Computed values

## Rh(111) on WB(110) (α-MoB structure)
r²SCAN+rVV10 results
remark: this method failed its lab check
work of separation: 4.61 J/m²
work of adhesion (at most twice the metal's surface energy): 4.61 J/m²
contact angle: 43 degrees

## RbLuO2(0001) on top of lithium zinc phosphide (110)
r²SCAN+rVV10 results
work of separation: 0.25 J/m²
shortest distance across: 3.57 Å
interface dipole: -1.41 eV